Simulation summary

- MoMnPt14 intermetallic (space group P4/mmm): DFT-r2SCAN density of electronic states at εF 1.06 per eV per atom
- magnesium cadmium selenide Mg2CdSe3 (space group Cc), native selenium interstitial: r2SCAN+rVV10 with HSE06 band edges no. of unpaired e⁻ (charge +2) 0.00, no. of unpaired e⁻ (charge +1) 1, no. of unpaired e⁻ (charge 0) 0.00, no. of unpaired e⁻ (charge -1) 1
- Ge3F8 (space group P21/c), conduction electrons: r2SCAN with spin–orbit coupling Seebeck coefficient S at T = 300 K and doping concentration 1e+18 cm⁻³ -614 μV/K, Seebeck coefficient S at T = 300 K and doping concentration 1e+19 cm⁻³ -417 μV/K, Seebeck coefficient S at T = 300 K and doping concentration 1e+20 cm⁻³ -227 μV/K, Seebeck coefficient S at T = 300 K and doping concentration 1e+21 cm⁻³ -74 μV/K
- ordered Sc0.6In0.2Ga0.2N (space group Imm2): PET-MAD-S 1.6 (machine-learned potential) ΔHf -1.32 eV/atom
- SiSeS (space group P21/c), at 600 K: r2SCAN+rVV10 median mean free path Λ of thermal energy carriers 8.8 nm, median speed of heat-carrying phonons 1.9 km s⁻¹, median τ of heat-carrying phonons 4.6 ps
- Mn4TiS8 (space group R-3m): DFT-r2SCAN ρλ along the worst axis 41.8 ×10⁻¹⁶ Ω m², transport spin polarisation 100 %
- V5W5Cr2 intermetallic (space group C2/m): DFT-r2SCAN density of electronic states at εF 0.64 per eV per atom
- NaTlB2Br8 (space group R-3): r2SCAN+rVV10 E_above_hull 5 meV atom⁻¹, cohesive energy of the solid 3.16 eV/atom, density 4.50 g/cc, formation energy per atom including spin-orbit coupling -0.815 eV/atom
- Hf3Ni2Cu3 (space group P-62m): DFT-r2SCAN 400–700 nm absorption cross section per volume of a sphere in water in the small-particle limit 15 μm²/μm³, 700–1350 nm absorption cross section per volume of a sphere in water in the small-particle limit 4.7 μm²/μm³
- Hf2FeIr3 intermetallic (space group Cmmm), +0.75% [001] uniaxial strain: SevenNet-l3i5 (machine-learned potential) V/N 16.2 Å³/atom
- Ag9GaAl2 intermetallic (space group P4/mmm): DFT-r2SCAN Vzz(Ga) 0.65 ×10²¹ V/m², asymmetry parameter η of the Ga EFG tensor 0.00, magnitude of the Ga quadrupole coupling constant 2.71 MHz, highest Ga NQR frequency 1.35 MHz, Vzz(Al) 0.09 ×10²¹ V/m², asymmetry parameter η of the Al EFG tensor 0.00
- trirutile-type MgTa2O6: r2SCAN+D4 ΔHf -3.18 eV/atom
- cadmium bromide CdBr (space group R-3m): DFT-HSE06 ΔHf -0.72 eV/atom
- YFe3 (space group R-3m): DFT-r2SCAN shear modulus 55.2 GPa, elastic modulus (E) 142 GPa, Poisson's ratio 0.28, density 6.75 g/cc, bulk modulus B 109 GPa, A^U 0.14
- cesium ruthenium sulfide CsRuS2 (space group C2/m): r2SCAN+rVV10 mean atoms-in-molecules (AIM) charge on Cs 0.80 e, mean atoms-in-molecules (AIM) charge on Ru 0.56 e, mean atoms-in-molecules (AIM) charge on S -0.68 e
- radium nickel hydride RaNiH4 (space group Cmcm): DFT-r2SCAN 3d orbital population per Ni atom (occupied states) 8.9, occupied Ni 3d band centre relative to EF -2.30 eV, 1s orbital population per H atom (occupied states) 1.3, occupied H 1s band centre relative to EF -4.90 eV